DFT results

compound  space group  method  direct absorption onset at α = 1 μm⁻¹ [eV]  calculated offset of the absorption onset above the band gap [eV]  direct absorption onset at α = 10 μm⁻¹ [eV]  α_dir(589 nm) [per μm]  ideal solar conversion efficiency of a 0.5 micron thick PV cell without phonon-assisted absorption [%]
I1 In1 O6 Sr1  P-31c  r2SCAN shifted to the HSE06 gap  4.89  0.71  5.39  0.00  0.0
potassium indium tungstate  P-3m1  r2SCAN shifted to the HSE06 gap  6.40  0.12  6.55  0.00  0.0
C20H14Te2  C2/c  r2SCAN+rVV10 shifted to the HSE06 gap  3.32  0.05  3.54  0.00  2.2
C16H18O2  Fdd2  r2SCAN+rVV10 shifted to the HSE06 gap  4.33  0.03  4.34  0.00  0.0